Formula & Space group & Case & Functional & Result \\
\hline
GeB$_4$O$_8$ & C2/c, monoclinic & compare: mixture & LDA against the same mixture & LDA decomposition energy (compound minus competing-phase mixture) 113 meV per atom \\
La2GaAlO6 & P21/c & - & r2SCAN & r2SCAN electronic dielectric constant 4.50 \\
epsilon-Ti$_2$N & - & +3.6% isotropic strain within the (001) plane & PBEsol & electron-phonon resistivity at 300 K 29 micro-ohm cm \\
Ir$_2$MnAl & I4/mmm, tetragonal & - & r2SCAN & maximum local moment m$_{max}$ 3.61 μ_B; saturation magnetization 0.86 T; magnitude of the spin polarisation of the Fermi-level density of states 89 %; ferromagnetic stabilization energy relative to the lowest competing magnetic order 6 meV per magnetic atom \\